Computed values

DFT (r2SCAN) run on NiAgPd3Al in P-6m2 finished: volume of the conventional unit cell (Z = 1) = 87.76 Å³
PET-MAD-S 1.6 (machine-learned potential) run on HfTi2NbN4 in P2/m finished: volume of the conventional unit cell = 82.86 Å³, number of atoms in the cell = 8
DFT (r2SCAN) run on V4As3 in C2/m finished: volume of the conventional unit cell = 435.4 Å³, number of atoms in the cell = 28, volume per atom = 15.55 Å³
r2SCAN+rVV10 run on Li2NdCuOSeS in Pmmn finished: volume of the conventional unit cell (14 atoms) = 228.6 Å³
r2SCAN+rVV10 run on Cu4Pr3Ba in R-3m finished: volume of the conventional unit cell (hexagonal axes, Z = 3) = 656.4 Å³
DFT (r2SCAN) run on ordered Hf0.5Zr1.5N in P-3m1 finished: volume of the conventional unit cell (12 atoms) = 193.6 Å³, volume per atom = 16.13 Å³
HSE03 run on AlMgIr2 in P4/mmm finished: volume of the conventional unit cell (4 atoms) = 55.71 Å³
LDA+U run on Al2Mg2Se3Te2 in P-3m1 finished: volume of the conventional unit cell = 224.4 Å³, number of formula units Z = 1